First-principles data

| compound | space group | theory | remark | result |
|---|---|---|---|---|
| Fe3Ni3Sb2As | P-6 | SevenNet-0 (machine-learned potential) | not the ground state | unit-cell volume 131.7 Å³; number of atoms in the cell 9 |
| magnesium tin nitride | I-42d | MACE-MPA-0 (machine-learned potential) | - | unit-cell volume 230.6 Å³; number of atoms in the cell 16 |
| MgV2Se4 | C2/m | r2SCAN+rVV10 | - | unit-cell volume 283.6 Å³; number of atoms in the cell 14 |
| LaIrO5 | P-1 | DFT-r2SCAN | - | unit-cell volume (Z = 2) 206.4 Å³; volume per atom 14.74 Å³ |